DFT results

Calculations on antisite gallium on the calcium sublattice (GaCa) in calcium selenogallate (CaGa₂Se₄) (Fddd) (Wyckoff position 8a at (0.12, 0.12, 0.12), chemical potentials most favourable to the defect) with r2SCAN with HSE06 band edges yield a defect formation energy E^f for a mid-gap Fermi level of 1.11 eV.
Calculations on a substitutional nitrogen impurity at the selenium site (NSe) in Zn₃TeSe₂ (Cc) (Wyckoff position 4a at (0.39, 0.25, 0.63), chemical potentials most favourable to the defect) with r2SCAN+rVV10 with HSE06 band edges yield a defect formation energy E^f for a mid-gap Fermi level of 1.39 eV.
Calculations on antisite cadmium on the zinc sublattice (CdZn) in ZnCd₂MgO₄ (Imma) (growth conditions most conducive to defect formation) with r2SCAN with HSE06 band edges yield a defect formation energy E^f for a mid-gap Fermi level of 0.07 eV.
With r2SCAN with HSE06 band edges, we obtain for the selenium vacancy (VSe) in Zn₂SeS (P-4m2) (growth conditions most conducive to defect formation) (remark: further charges may be stable) a defect formation energy E^f for a mid-gap Fermi level of 2.05 eV.
With r2SCAN with HSE06 band edges, we obtain for Sr vacancy in SrSnO3 (Cmcm) (in the growth that favours it most) (remark: further charges may be stable) a defect formation energy E^f for a mid-gap Fermi level of 2.11 eV.
Calculations on a substitutional arsenic impurity at the sulfur site (AsS) in silver orthothiophosphate (Ag₃PS₄) (Pmn2₁) (4b site (0.22, 0.66, 0.57), under growth conditions most favorable to the defect) with r2SCAN with HSE06 band edges (remark: further charges may be stable) yield a defect formation energy E^f for a mid-gap Fermi level of 0.95 eV.
Calculations on a substitutional silicon impurity at the gallium site (SiGa) in GaLaOS₂ (Pbcm) (growth conditions most conducive to defect formation) with r2SCAN with HSE06 band edges (remark: further charges may be stable) yield a defect formation energy E^f for a mid-gap Fermi level of 1.75 eV.
With r2SCAN with HSE06 band edges, we obtain for interstitial Mg in MgF2 (Pbcn) (in the growth that favours it most) (remark: further charges may be stable) a defect formation energy E^f for a mid-gap Fermi level of -1.74 eV.
With r2SCAN with HSE06 band edges, we obtain for antisite potassium on the strontium sublattice (KSr) in SrK₂P₄O₁₂ (I-4) (growth conditions most conducive to defect formation) (remark: further charges may be stable) a defect formation energy E^f for a mid-gap Fermi level of -0.73 eV.
With r2SCAN with HSE06 band edges, we obtain for interstitial oxygen (Oᵢ) in baddeleyite-type titanium(IV) oxide (growth conditions most conducive to defect formation) a defect formation energy E^f for a mid-gap Fermi level of 3.50 eV.
Calculations on Sn vacancy in Ba4Sn3O10 (I4/mmm) (site 2a at 0 0 0, in the growth that favours it most) with r2SCAN with HSE06 band edges yield a defect formation energy E^f for a mid-gap Fermi level of 6.13 eV.
Calculations on the oxygen vacancy (Vac(O)) in V₂ZrCaO₈ (I-4m2) (Wyckoff position 8i (0.32, 0, 0.06), at the chemical potential limit that most favours the defect) with r2SCAN with HSE06 band edges (remark: further charges may be stable) yield a defect formation energy E^f for a mid-gap Fermi level of 0.22 eV.
Calculations on a substitutional chlorine impurity at the oxygen site (ClO) in dipotassium sodium citrate (C₆H₅K₂NaO₇) (P-1) (Wyckoff position 2i (0.41, 0.09, 0.2), chemical potentials set by the decomposition products) with r2SCAN+rVV10 with HSE06 band edges yield a defect formation energy E^f for a mid-gap Fermi level of 2.90 eV.
With r2SCAN with HSE06 band edges, we obtain for Br on Se's site in BaCuSeF (P4/nmm) (in the growth that favours it most) a defect formation energy E^f for a mid-gap Fermi level of 1.77 eV.
Calculations on the cadmium vacancy (VCd) in Zn₃CdSe₄ (P-43m) (growth conditions most conducive to defect formation) with r2SCAN with HSE06 band edges (remark: further charges may be stable) yield a defect formation energy E^f for a mid-gap Fermi level of 1.32 eV.
With r2SCAN with HSE06 band edges, we obtain for a substitutional phosphorus impurity at the oxygen site (PO) in ferroelectric orthorhombic hafnium(IV) oxide (Wyckoff position 4a at (0.13, 0.43, 0.36), chemical potentials most favourable to the defect) (remark: further charges may be stable) a defect formation energy E^f for a mid-gap Fermi level of 4.29 eV.
Calculations on Ga on La's site in NaLaGa4S8 (Fddd) (site 8b at 0.12 0.12 0.62, in the growth that favours it most) with r2SCAN with HSE06 band edges (remark: further charges may be stable) yield a defect formation energy E^f for a mid-gap Fermi level of 2.40 eV.
With r2SCAN+rVV10 with HSE06 band edges, we obtain for a substitutional chlorine impurity at the sulfur site (ClS) in HfP₂S₆ (Fdd2) (16b site (0.01, 0.27, 0.33), under growth conditions most favorable to the defect) a defect formation energy E^f for a mid-gap Fermi level of 0.98 eV.
Calculations on a substitutional bromine impurity at the selenium site (BrSe) in CuYSe₂ (P2/m) (defect at 2m (0.25, 0, 0.67), formation energy minimized over allowed chemical potentials) with r2SCAN with HSE06 band edges (remark: further charges may be stable) yield a defect formation energy E^f for a mid-gap Fermi level of 0.93 eV.
Calculations on a substitutional antimony impurity at the germanium site (SbGe) in Cd₂GeSiAs₄ (I-4) (growth conditions most conducive to defect formation) with r2SCAN+rVV10 with HSE06 band edges yield a defect formation energy E^f for a mid-gap Fermi level of 0.72 eV.
With r2SCAN with HSE06 band edges, we obtain for a substitutional fluorine impurity at the selenium site (FSe) in PdCuBiSe₃ (P2₁2₁2₁) (Wyckoff position 4a at (0.23, 0.13, 0.91), chemical potentials most favourable to the defect) a defect formation energy E^f for a mid-gap Fermi level of 1.30 eV.
Calculations on a substitutional silicon impurity at the gallium site (SiGa) in Ga₂GeSe (I-42d) (growth conditions most conducive to defect formation) with r2SCAN with HSE06 band edges yield a defect formation energy E^f for a mid-gap Fermi level of 0.93 eV.
Calculations on a hydrogen interstitial defect (Hᵢ) in AlInAg₂O₄ (P-3m1) (μ_i fixed by the host's decomposition phases) with r2SCAN with HSE06 band edges yield a defect formation energy E^f for a mid-gap Fermi level of 1.32 eV.
Calculations on a substitutional nitrogen impurity at the sulfur site (NS) in ScAgS₂ (P-3m1) (growth conditions most conducive to defect formation) with r2SCAN with HSE06 band edges yield a defect formation energy E^f for a mid-gap Fermi level of 2.39 eV.
Calculations on F on O's site in Ca3ZrSi2O9 (P21/c) (site 4e at 0.34 0.61 0.02, in the growth that favours it most) with r2SCAN with HSE06 band edges yield a defect formation energy E^f for a mid-gap Fermi level of -0.60 eV.
With r2SCAN+rVV10 with HSE06 band edges, we obtain for Li on Be's site in Zn3BeTe4 (I-42m) (in the growth that favours it most) a defect formation energy E^f for a mid-gap Fermi level of -0.29 eV.
Calculations on interstitial nitrogen (Nᵢ) in BeCN₂ (I-4m2) (μ_i fixed by the host's decomposition phases) with r2SCAN with HSE06 band edges yield a defect formation energy E^f for a mid-gap Fermi level of 4.40 eV.
Calculations on a substitutional carbon impurity at the oxygen site (CO) in TlLiHPO₃ (C2) (4c site (0.14, 0.19, 0.27), in equilibrium with the host's decomposition products) with r2SCAN+rVV10 with HSE06 band edges yield a defect formation energy E^f for a mid-gap Fermi level of 6.00 eV.
Calculations on Ni on Mg's site in geikielite (MgTiO3) (R-3) (in the growth that favours it most) with r2SCAN with HSE06 band edges (remark: further charges may be stable) yield a defect formation energy E^f for a mid-gap Fermi level of 0.07 eV.
With r2SCAN with HSE06 band edges, we obtain for a substitutional tin impurity at the antimony site (SnSb) in GaNi₂Ti₂Sb (I-42d) (growth conditions most conducive to defect formation) a defect formation energy E^f for a mid-gap Fermi level of 0.45 eV.
Calculations on a hydrogen interstitial defect (Hᵢ) in Al₂BeSiN₄ (I-42m) (growth conditions most conducive to defect formation) with r2SCAN with HSE06 band edges yield a defect formation energy E^f for a mid-gap Fermi level of 1.31 eV.
Calculations on a hydrogen interstitial defect (Hᵢ) in bodieite (Bi₂SO₁₀Te₂) (growth conditions most conducive to defect formation) with r2SCAN with HSE06 band edges yield a defect formation energy E^f for a mid-gap Fermi level of 0.39 eV.